DFT results

* lead zirconium titanium oxide Pb$_5$Zr$_3$Ti$_2$O$_{15}$ (No. 8): DFT-r2SCAN spontaneous polarisation 77.9 μC/cm2, ferroelectric switching barrier (upper bound) 23.5 meV per atom, upper limit on the depth of the polar energy well 19.2 meV per atom, upper limit of the intrinsic coercive field 10.7 MV/cm, E$_{nonpolar}$ − E$_{polar}$ 19.2 meV per atom [measured: PbZr0.6Ti0.4O3 (alloy, perovskite): spontaneous polarisation 26.1 μC/cm² (saturation polarisation, sputtered film)]
* CaSb$_2$S$_4$ (No. 5): r²SCAN+rVV10 spontaneous polarisation 14.3 μC/cm2, ferroelectric switching barrier (upper bound) 13.4 meV per atom, upper limit on the depth of the polar energy well 13.4 meV per atom, upper limit of the intrinsic coercive field 9.3 MV/cm, E$_{nonpolar}$ − E$_{polar}$ 13.4 meV per atom
* Mg2VN3 (Cmc21): DFT-r2SCAN spontaneous polarisation 99.9 μC/cm2, ferroelectric switching barrier (upper bound) 36.1 meV per atom, upper limit on the depth of the polar energy well 36.1 meV per atom, upper limit of the intrinsic coercive field 13.6 MV/cm, E$_{nonpolar}$ − E$_{polar}$ 36.1 meV per atom
* barium strontium indium oxide BaSr$_2$In$_6$O$_{12}$ (No. 174): DFT-r2SCAN spontaneous polarisation 0.0 μC/cm2
* CaFe2F10 (Pc): r²SCAN+U spontaneous polarisation 2.4 μC/cm2, ferroelectric switching barrier (upper bound) 28.4 meV per atom
* zinc manganese indium oxide ZnMnIn$_2$O$_6$ (No. 146): r²SCAN+U spontaneous polarisation 85.5 μC/cm2, ferroelectric switching barrier (upper bound) 82.4 meV per atom, upper limit on the depth of the polar energy well 54.9 meV per atom, upper limit of the intrinsic coercive field 49.5 MV/cm, E$_{nonpolar}$ − E$_{polar}$ 54.9 meV per atom
* wurtzite-derived TiZnN$_2$: r²SCAN, at 0 K, by one route spontaneous polarisation 123.1 μC/cm2
* strontium aluminum oxide Sr$_2$Al$_2$O$_5$ (No. 46): DFT-r2SCAN spontaneous polarisation 2.6 μC/cm2, ferroelectric switching barrier (upper bound) 5.2 meV per atom, upper limit on the depth of the polar energy well 5.2 meV per atom, upper limit of the intrinsic coercive field 40.7 MV/cm, E$_{nonpolar}$ − E$_{polar}$ 5.2 meV per atom